Simulation summary

Within r2SCAN meta-GGA, Rb3Ca2Mo2O12As (space group #15) is found to have a shear modulus G of 24 GPa and a Young's modulus of 62 GPa. CsRbSnCl4 (space group I4mm) was studied in r²SCAN+rVV10, where its calculated lowest direct energy gap with spin–orbit effects equals 1.50 eV. C12H12ClNO2S3 (space group #2) was studied in r²SCAN+rVV10, where its number of 2p electrons per nitrogen atom in filled states equals 3.7, its N 2p-band center vs. VBM (occupied states) equals -6.73 eV, its number of 3p electrons per sulfur atom in filled states equals 3.6, its S 3p-band center vs. VBM (occupied states) equals -3.07 eV, its number of 3p electrons per chlorine atom in filled states equals 5.1 and its Cl 3p-band center vs. VBM (occupied states) equals -3.70 eV. PtCoS4 (space group #12) was studied in r²SCAN+rVV10, where its spectral reflectance R(λ) at 450 nm equals 50 %, its spectral reflectance R(λ) at 550 nm equals 44 %, its spectral reflectance R(λ) at 633 nm equals 41 % and its spectral reflectance R(λ) at 650 nm equals 41 %.